Simulation summary

Formula & Symmetry & Method & Result \\
\hline
rhombohedral BiLa$_{3}$S$_{6}$ & R$\bar{3}$ & r2SCAN+rVV10 & elastic constant (C11) 89.0 GPa; elastic constant (C12) 43.7 GPa; elastic constant (C13) 53.2 GPa; elastic constant (C33) 75.5 GPa; elastic constant (C44) 16.6 GPa; elastic constant (C14) -1.2 GPa \\
monoclinic Al$_{2}$La$_{8}$Ru & C2/m & r2SCAN meta-GGA & elastic constant (C11) 61.4 GPa; elastic constant (C12) 29.1 GPa; elastic constant (C13) 29.5 GPa; elastic constant (C22) 65.6 GPa; elastic constant (C23) 29.8 GPa; elastic constant (C33) 73.4 GPa \\
orthorhombic BCrTa & Pnma & r2SCAN meta-GGA & elastic constant (C44) 219 GPa; elastic constant (C55) 181 GPa; elastic constant (C66) 238 GPa \\
monoclinic GeRh$_{4}$Sb$_{3}$ & Pm & r2SCAN meta-GGA & elastic constant (C11) 235 GPa; elastic constant (C12) 148 GPa; elastic constant (C13) 111 GPa; elastic constant (C22) 215 GPa; elastic constant (C23) 109 GPa; elastic constant (C33) 200 GPa \\
monoclinic CaCoO$_{8}$S$_{2}$ & C2/m & r2SCAN+U & elastic constant (C44) 43.7 GPa; elastic constant (C55) 38.2 GPa; elastic constant (C66) 23.6 GPa; elastic constant (C15) -14.3 GPa; elastic constant (C25) -2.3 GPa; elastic constant (C35) 1.5 GPa \\
triclinic F$_{5}$GeSb & P1 & r2SCAN+rVV10 & elastic constant (C11) 20.7 GPa; elastic constant (C12) 14.1 GPa; elastic constant (C13) 14.1 GPa; elastic constant (C22) 42.0 GPa; elastic constant (C23) 4.8 GPa; elastic constant (C33) 25.1 GPa \\
orthorhombic B$_{4}$ReU & Pbam & r2SCAN meta-GGA & elastic constant (C11) 546 GPa; elastic constant (C12) 104 GPa; elastic constant (C13) 136 GPa; elastic constant (C22) 549 GPa; elastic constant (C23) 130 GPa; elastic constant (C33) 444 GPa \\
rhombohedral MnO$_{8}$S$_{2}$ & R3 & r2SCAN+U & elastic constant (C15) -6.1 GPa \\